{"compound": "Rb3Pa3UN8", "space_group": "R-3m, No. 166", "method": "HSE", "theoretical E_gap [eV]": 3.07}
{"compound": "Nb3Fe8Sn", "space_group": "P3m1, No. 156", "method": "r²SCAN", "atomic volume [Å³/atom]": 13.8}
{"compound": "CeZnGe", "space_group": "P63/mmc", "method": "HSE", "DOS near E_F (about ±0.2 eV) [states/eV per atom]": 0.469, "DOS spin polarization near E_F [%]": -34.45, "largest single-site spin moment (m_max) [μ_B]": 1.153}
{"compound": "film of cubic MgPd (110) on cubic ZrO2 (111)", "method": "r2SCAN+rVV10 with HSE06 band edges", "remark": "this method failed a lab check: a barrier's change between two metals on one substrate", "n-type SBH [eV]": 0.982, "p-type SBH [eV]": 4.01}
{"compound": "Sm2SiO4Te", "space_group": "Pbcm, No. 57", "method": "r²SCAN", "one-dimensional r.m.s. amplitude of vibration of samarium atoms at 0 K [Å]": 0.033, "one-dimensional r.m.s. amplitude of vibration of silicon atoms at 0 K [Å]": 0.040, "one-dimensional r.m.s. amplitude of vibration of oxygen atoms at 0 K [Å]": 0.055, "one-dimensional r.m.s. amplitude of vibration of tellurium atoms at 0 K [Å]": 0.037}
{"compound": "CaF2", "space_group": "Fm-3m", "experiment": "band gap = 12.0 eV (298 K)", "method": "sX-LDA", "theoretical max. energy gap near E_F [eV]": 9.382, "theoretical electronic gap between occupied and empty levels [eV]": 9.382}
{"compound": "Sr3W2O9", "space_group": "C2/c, No. 15", "method": "r²SCAN", "one-dimensional r.m.s. amplitude of vibration of strontium atoms at 0 K [Å]": 0.042, "one-dimensional r.m.s. amplitude of vibration of tungsten atoms at 0 K [Å]": 0.027, "one-dimensional r.m.s. amplitude of vibration of oxygen atoms at 0 K [Å]": 0.060}
{"compound": "FeB2", "space_group": "Pnma", "method": "r²SCAN", "shear elastic modulus [GPa]": 255, "Young's modulus E [GPa]": 608}
{"compound": "RbCr(SO4)2", "space_group": "P-3, No. 147", "method": "r2SCAN + SOC", "orbital moment per Cr atom (M ∥ c) [μ_B]": -0.028, "Cr orbital moment for magnetization along the a axis [μ_B]": -0.028}
{"compound": "Li4CuHgGe2", "space_group": "P-4m2", "method": "r2SCAN+rVV10", "total magnetic moment per atom [Bohr magnetons per atom]": 0.00}
{"compound": "Zr2RhZn", "space_group": "Amm2, No. 38", "method": "r²SCAN", "atomic volume [Å³/atom]": 18.5}
{"compound": "BaCaLa2Ni", "space_group": "P4/mmm", "method": "r²SCAN", "barium 5d density of states at the Fermi energy per eV per barium atom": 0.94, "calcium 3d density of states at the Fermi energy per eV per calcium atom": 0.32, "lanthanum 5d density of states at the Fermi energy per eV per lanthanum atom": 0.94, "lanthanum 4f density of states at the Fermi energy per eV per lanthanum atom": 0.077, "nickel 3d density of states at the Fermi energy per eV per nickel atom": 0.21}
{"compound": "Sr2RuGa", "space_group": "R3m", "method": "PBEsol+DMFT", "largest long-lived d-shell local moment in the paramagnetic state [μ_B]": 0.096, "maximum equal-time d-shell moment [μ_B]": 1.379}
{"compound": "La2NiSb4", "space_group": "P-4m2", "method": "PBEsol + SOC", "SC gap [meV]": 0.026, "λ_L [nm]": 70, "coherence length [nm]": 2700, "Sommerfeld constant γ including the electron-phonon factor (1 + λ) [mJ/(K² mol of formula units)]": 12, "spin-summed density of states at the Fermi energy [per eV per atom]": 0.54, "plasma frequency [eV]": 3.3}
{"compound": "TlAgB2Cl8", "space_group": "R-3, No. 148", "method": "r2SCAN+rVV10", "atomic volume [Å³/atom]": 22.4}
{"compound": "Hf5Fe4Cu", "space_group": "P4/mmm", "system": "(101) surface, 9.1 Å film", "method": "SG4", "DOS near E_F (about ±0.2 eV) [states/eV per atom]": 0.802}